* Al3GaP4 in P-43m: MACE-MPA-0+D3(BJ) (machine-learned potential) cell volume (8 atoms) 161.5 Å³
* hafnium oxide in Pca2_1: SevenNet-l3i5 (machine-learned potential) unit cell volume 135.3 Å³, number of formula units Z 4
* SnGe in P63mc: PET-MAD-S 1.6 (machine-learned potential) cell volume V 116.2 Å³, number of formula units Z 2, volume per atom 29.06 Å³
* PbCdTe2 in R3m: DFT (PBE) unit cell volume (hexagonal axes, 12 atoms) 504.9 Å³
* Br4Cs6O in R-3c: SevenNet-0 (machine-learned potential) conventional cell volume (hexagonal axes) 3011 Å³, number of formula units Z 6
* CdI2-type FeBr2 in P-3m1: DFT (PBE) volume of the conventional unit cell 86.70 Å³, number of formula units Z 1
* CrFeO3 in Pnma: r2SCAN+rVV10 unit cell volume (20 atoms) 211.0 Å³
* BLaNiRh2 in P4/mmm: r2SCAN meta-GGA unit cell volume (5 atoms) 74.15 Å³
* epsilon-iron: vdW-DF2 conventional cell volume 21.65 Å³, number of atoms in the cell 2
* SrGaSnH in P3m1: LAK cell volume V 93.87 Å³, number of formula units Z 1
* AuCd2InTe4 in Pmn2_1: r2SCAN+rVV10 cell volume V (16 atoms) 538.6 Å³
* niobium ditelluride in Pa-3: PET-OMat-S (machine-learned potential) volume of the conventional unit cell 332.5 Å³, number of atoms in the cell 12, volume per atom 27.71 Å³
* HfRu2Si2 in I4/mmm: PET-OMAD-S (machine-learned potential) unit cell volume 151.1 Å³, number of atoms in the cell 10
* Cs2Li2SSe in P-1: HSE06 hybrid DFT cell volume V (12 atoms) 448.5 Å³, volume per atom 37.38 Å³
* Ca2O6PdZr in P2_1/m: r2SCAN meta-GGA unit-cell volume 234.2 Å³, number of formula units Z 2, volume per atom 11.71 Å³
* Bi2Eu2Sr in P-3m1: PET-OMat-S (machine-learned potential) unit cell volume 197.1 Å³, number of formula units Z 1
* Au2GaSbSn2 in P-4m2: DFT (PBEsol) unit cell volume (6 atoms) 141.9 Å³
* WS3 in Pm-3m: TPSS conventional cell volume 102.4 Å³, number of atoms in the cell 4
* Ag2S2Se2SiZn in C2: r2SCAN meta-GGA cell volume V (16 atoms) 356.6 Å³
* BaIr2Zn2 in I4/mmm: r2SCAN meta-GGA unit cell volume 201.1 Å³, number of atoms in the cell 10
* Cd2MgTe3 in Cc: r2SCAN meta-GGA volume of the conventional unit cell (Z = 4) 833.8 Å³
* NbPt2Ta in C2/m: BEEF-vdW volume of the unit cell (16 atoms) 265.7 Å³
* AlF6LiRb2 in P-3m1: r2SCAN meta-GGA conventional cell volume (10 atoms) 146.0 Å³
* wurtzite magnesium selenide: DFT (PBEsol) cell volume V 104.6 Å³, number of atoms in the cell 4, volume per atom 26.14 Å³